Formula; Space group; Theory; Result
SnRh4Ca2Ge3; P-4m2; r²SCAN; "energy above hull 61 meV/atom; cohesive energy 4.84 eV/atom; states at Fermi level 0.46 per eV per atom; unenhanced Sommerfeld coefficient 10.8 mJ/(mol K²); density 7.40 g/cm³; formation energy with spin-orbit coupling -0.750 eV/atom"
HfMn2P2; I4/mmm; PBEsol+DMFT; electronic heat capacity coefficient γ 10.225 mJ/(mol K²)
Pt15Pd4Rh; P4/mmm; r²SCAN; "energy above hull 3 meV/atom; cohesive energy 5.38 eV/atom; states at Fermi level 1.51 per eV per atom; unenhanced Sommerfeld coefficient 71.2 mJ/(mol K²); density 18.94 g/cm³; formation energy with spin-orbit coupling -0.033 eV/atom"
Cu4ThSi3; P4/mmm; r²SCAN; "energy above hull 24 meV/atom; cohesive energy 4.82 eV/atom; states at Fermi level 0.25 per eV per atom; unenhanced Sommerfeld coefficient 4.80 mJ/(mol K²); density 7.64 g/cm³; formation energy with spin-orbit coupling -0.379 eV/atom"
Y6Ru5Rh; Immm; r²SCAN; "energy above hull 18 meV/atom; cohesive energy 5.54 eV/atom; states at Fermi level 0.52 per eV per atom; unenhanced Sommerfeld coefficient 14.5 mJ/(mol K²); density 8.08 g/cm³"
Sn2Nb4C; Pbam; r²SCAN; "energy above hull 47 meV/atom; cohesive energy 6.01 eV/atom; states at Fermi level 0.48 per eV per atom; unenhanced Sommerfeld coefficient 7.98 mJ/(mol K²); density 8.28 g/cm³; formation energy with spin-orbit coupling -0.321 eV/atom"
MnAsO4 (manganese(III) arsenate); P21/c; r2SCAN+U; "isochoric heat capacity (50 K) 14.4 J/(mol K); isochoric heat capacity (100 K) 42.6 J/(mol K); isochoric heat capacity (200 K) 82.8 J/(mol K); isochoric heat capacity (298 K) 106.8 J/(mol K); isochoric heat capacity (600 K) 135.0 J/(mol K); isochoric heat capacity (1000 K) 144.0 J/(mol K)"
V5Zr5Si6; Amm2; r²SCAN; "energy above hull 90 meV/atom; cohesive energy 5.73 eV/atom; states at Fermi level 0.56 per eV per atom; unenhanced Sommerfeld coefficient 21.3 mJ/(mol K²); density 5.73 g/cm³"
Al3ZnCu12; P4/mmm; r²SCAN; "energy above hull 8 meV/atom; cohesive energy 3.85 eV/atom; states at Fermi level 0.30 per eV per atom; unenhanced Sommerfeld coefficient 11.4 mJ/(mol K²); density 7.84 g/cm³"
CoGdC; P42/mmc; r²SCAN; "energy above hull 0.0 meV/atom; cohesive energy 5.74 eV/atom; states at Fermi level 0.49 per eV per atom; unenhanced Sommerfeld coefficient 3.48 mJ/(mol K²); density 8.06 g/cm³"
FeCoS2; Aem2; r2SCAN+rVV10; "isochoric heat capacity (50 K) 19.6 J/(mol K); isochoric heat capacity (100 K) 47.2 J/(mol K); isochoric heat capacity (200 K) 78.4 J/(mol K); isochoric heat capacity (298 K) 88.8 J/(mol K); isochoric heat capacity (600 K) 96.8 J/(mol K); isochoric heat capacity (1000 K) 98.8 J/(mol K)"
AgCu3; C2/c; r²SCAN; "energy above hull 105 meV/atom; cohesive energy 3.53 eV/atom; states at Fermi level 0.27 per eV per atom; unenhanced Sommerfeld coefficient 2.56 mJ/(mol K²); density 9.54 g/cm³"